{"formula": "AuSn", "sg": "R-3m", "xc": "DFT-PBEsol", "min. optical phonon freq. at Γ (imag. as negative) [cm^-1]": 104.7}
{"formula": "B19 TiPt", "xc": "DFT-HSE06", "min. optical phonon freq. at Γ (imag. as negative) [cm^-1]": 74.66}
{"formula": "Mg2Sc2Mn", "sg": "I4/mmm", "xc": "DFT-PBEsol", "min. optical phonon freq. at Γ (imag. as negative) [cm^-1]": 119.0}
{"formula": "spinel magnesium orthogermanate", "expt.": "refractive index = 1.768 (spinel, at 589 nm)", "xc": "DFT-r2SCAN", "min. optical phonon freq. at Γ (imag. as negative) [cm^-1]": 212.3, "⟨ε∞⟩": 3.168, "long-wavelength index of refraction (isotropic average)": 1.780, "ne − no": 0.000}
{"formula": "KLiS", "sg": "P-6m2", "xc": "WC", "min. optical phonon freq. at Γ (imag. as negative) [cm^-1]": 136.5}
{"formula": "Zr2PtPdGa2", "sg": "P-6m2", "xc": "PET-OMAD-S (machine-learned potential)", "min. optical phonon freq. at Γ (imag. as negative) [cm^-1]": 53.53}
{"formula": "ScTi2InC", "sg": "P4/mmm", "xc": "DFT-PBEsol", "min. optical phonon freq. at Γ (imag. as negative) [cm^-1]": 142.4, "ab-plane electron-phonon resistivity at 300 K [μΩ·cm]": 43.06, "phonon resistivity ρph parallel to c at T = 300 K [μΩ·cm]": 30.12, "λ": 0.319, "300 K electron mean free path [nm]": 4.718}
{"formula": "Fr3Cs3H2Cl4", "sg": "C2/m", "xc": "DFT-PBEsol", "min. optical phonon freq. at Γ (imag. as negative) [cm^-1]": 26.18, "⟨ε∞⟩": 2.775, "long-wavelength index of refraction (isotropic average)": 1.666}
{"formula": "Pd3Au", "sg": "I4/mmm", "xc": "HSE12", "min. optical phonon freq. at Γ (imag. as negative) [cm^-1]": 117.3}
{"formula": "ScPt2In", "sg": "P4/mmm", "xc": "PET-MAD-S 1.6 (machine-learned potential)", "min. optical phonon freq. at Γ (imag. as negative) [cm^-1]": 78.31}
{"formula": "InCu4Sn", "sg": "F-43m", "xc": "DFT-r2SCAN", "min. optical phonon freq. at Γ (imag. as negative) [cm^-1]": 60.43}
{"formula": "YZr2N3", "sg": "P-3m1", "xc": "DFT-PBEsol", "min. optical phonon freq. at Γ (imag. as negative) [cm^-1]": 144.0, "ab-plane electron-phonon resistivity at 300 K [μΩ·cm]": 14.84, "phonon resistivity ρph parallel to c at T = 300 K [μΩ·cm]": 16.99, "λ": 0.549, "300 K electron mean free path [nm]": 7.509}
{"formula": "BaRuCoAs2", "sg": "I-4m2", "xc": "MACE-MPA-0 (machine-learned potential)", "min. optical phonon freq. at Γ (imag. as negative) [cm^-1]": 79.90}
{"formula": "cubic manganese hexafluorozirconate", "case": "(001) biaxial strain, ε = -0.5%", "xc": "DFT-r2SCAN", "min. optical phonon freq. at Γ (imag. as negative) [cm^-1]": -44.32}
{"formula": "alpha-ThSi2-type lanthanum digermanide", "case": "under uniaxial strain of +1.5% in the [001] direction, other dimensions fixed", "xc": "DFT-HSE06", "min. optical phonon freq. at Γ (imag. as negative) [cm^-1]": 60.57}
{"formula": "SiO2 (silicon dioxide)", "sg": "Ibam", "xc": "DFT-r2SCAN", "min. optical phonon freq. at Γ (imag. as negative) [cm^-1]": -45.39}
{"formula": "Cs2NaGaBr6", "sg": "Fm-3m", "case": "at the lattice parameters of Cs2NaInBr6", "xc": "DFT-r2SCAN", "min. optical phonon freq. at Γ (imag. as negative) [cm^-1]": 21.89, "⟨ε∞⟩": 3.115, "long-wavelength index of refraction (isotropic average)": 1.765, "ne − no": 0.000}
{"formula": "TiZr3SSe7", "sg": "P3m1", "xc": "r2SCAN+D3(BJ)", "min. optical phonon freq. at Γ (imag. as negative) [cm^-1]": 18.38}
{"formula": "SrAuCuSi2", "sg": "I-4m2", "case": "-1.6% [001] uniaxial strain", "xc": "DFT-r2SCAN", "min. optical phonon freq. at Γ (imag. as negative) [cm^-1]": 67.33}
{"formula": "Be3ZnSeTe3", "sg": "Pm", "xc": "HISS+SOC", "min. optical phonon freq. at Γ (imag. as negative) [cm^-1]": 60.86}
{"formula": "ordered Ga0.4Al0.6N", "sg": "R3m", "case": "P = 2 GPa", "xc": "DFT-r2SCAN", "min. optical phonon freq. at Γ (imag. as negative) [cm^-1]": 96.29, "average lattice thermal conductivity at 300 K [W m-1 K-1]": 139.5, "in-plane (⊥ c) lattice thermal conductivity at 300 K [W m-1 K-1]": 169.0, "average lattice thermal conductivity of the isotopically pure crystal at 300 K [W m-1 K-1]": 149.9}
{"formula": "ordered In0.5Al0.5N", "sg": "P3m1", "case": "P = 4 GPa", "xc": "DFT-r2SCAN", "min. optical phonon freq. at Γ (imag. as negative) [cm^-1]": 148.9, "average lattice thermal conductivity at 300 K [W m-1 K-1]": 101.6, "in-plane (⊥ c) lattice thermal conductivity at 300 K [W m-1 K-1]": 111.4, "κL along the c axis at 300 K [W m-1 K-1]": 82.11, "average lattice thermal conductivity of the isotopically pure crystal at 300 K [W m-1 K-1]": 102.8}
{"formula": "GeC (germanium carbide)", "sg": "P-6m2", "case": "(0001) biaxial strain, ε = -2%", "xc": "DFT-r2SCAN", "min. optical phonon freq. at Γ (imag. as negative) [cm^-1]": 100.9}
{"formula": "ScNbO4 (scandium niobate)", "sg": "P2/c", "case": "at the lattice parameters of AlNbO4", "xc": "DFT-r2SCAN", "min. optical phonon freq. at Γ (imag. as negative) [cm^-1]": -116.7, "⟨ε∞⟩": 5.185, "long-wavelength index of refraction (isotropic average)": 2.277}
{"formula": "In3GaSeS3", "sg": "Pm", "xc": "PET-OMat-S (machine-learned potential)", "min. optical phonon freq. at Γ (imag. as negative) [cm^-1]": 41.50}
{"formula": "C2ClNO", "sg": "P-1", "xc": "vdW-DF-cx", "min. optical phonon freq. at Γ (imag. as negative) [cm^-1]": 67.95}
{"formula": "chalcopyrite cadmium silicon arsenide", "sg": "I-42d", "xc": "PET-MAD-S 1.6 (machine-learned potential)", "min. optical phonon freq. at Γ (imag. as negative) [cm^-1]": 55.27}
{"formula": "LaTiPt2Zn", "sg": "I-4m2", "xc": "DFT-PBEsol", "min. optical phonon freq. at Γ (imag. as negative) [cm^-1]": 79.18}
{"formula": "ordered Hg0.75Zn0.25Se", "sg": "R3m", "case": "(11-20) biaxial strain, ε = +1%", "xc": "DFT-r2SCAN", "min. optical phonon freq. at Γ (imag. as negative) [cm^-1]": 18.37}
{"formula": "Ti3C2V", "sg": "P63/mmc", "xc": "DFT-PBEsol", "min. optical phonon freq. at Γ (imag. as negative) [cm^-1]": 40.09}
{"formula": "N", "sg": "P63/mmc", "xc": "HSE06+D3", "min. optical phonon freq. at Γ (imag. as negative) [cm^-1]": -38.26}
{"formula": "L12-ordered Ni3Co", "xc": "SevenNet-0 (machine-learned potential)", "min. optical phonon freq. at Γ (imag. as negative) [cm^-1]": 194.1}